Simulation summary

[PBE+D3(BJ)] ZrSSe [P-3m1]: unit-cell volume (6 atoms) = 138.5 Å³
[optB88-vdW] Mo-Pt-Ni compound Mo₂PtNi [P2/m]: unit-cell volume = 58.39 Å³, number of formula units Z = 1
[PBE+D3(BJ)] In₂SeS [R3m]: unit-cell volume (hexagonal axes) = 332.4 Å³, number of formula units Z = 3
[MACE-MPA-0 (machine-learned potential)] chalcopyrite InCuS₂: unit-cell volume (16 atoms) = 350.9 Å³, volume per atom = 21.93 Å³
[r²SCAN] Co-Ni-Rh compound Co₂Ni₃Rh₂ [C2/m]: unit-cell volume = 164.6 Å³, number of formula units Z = 2
[r²SCAN] FeSiN₂ [Cc]: unit-cell volume = 164.0 Å³, number of atoms in the cell = 16, volume per atom = 10.25 Å³
[r²SCAN] Hf2N2Te [Immm]: unit-cell volume = 189.9 Å³, number of atoms in the cell = 10, volume per atom = 18.99 Å³
[r2SCAN+rVV10] sodium protactinium tin telluride (Na₃PaSn₂Te₆) [C2/m]: unit-cell volume (24 atoms) = 766.3 Å³, volume per atom = 31.93 Å³